{"formula": "SrPO3F", "sg": "P2_1/c", "case": "holes", "xc": "r²SCAN with spin–orbit coupling", "remark": "The holes are so heavy that they may hop rather than move in bands, which the calculation assumes", "Seebeck coefficient S at T = 600 K and doping concentration 1e+18 cm⁻³ [μV/K]": 827, "Seebeck coefficient S at T = 600 K and doping concentration 1e+19 cm⁻³ [μV/K]": 629, "Seebeck coefficient S at T = 600 K and doping concentration 1e+20 cm⁻³ [μV/K]": 431, "Seebeck coefficient S at T = 600 K and doping concentration 1e+21 cm⁻³ [μV/K]": 233}